ZnAlPS (R3m), -1% biaxial strain in the (10-10) plane by PBEsol → average volume per atom 19.5 Å³ per atom
Al2O3 (Pbcn), O vacancy, site 4c at 0 0.95 0.25 by r²SCAN with HSE06 band edges (remark: further charges may be stable) → charge-state transition level (2+/+) referenced to the VBM 4.13 eV, charge-state transition level (+/0) referenced to the VBM 4.41 eV, charge-state transition level (+/0) under the CBM 3.08 eV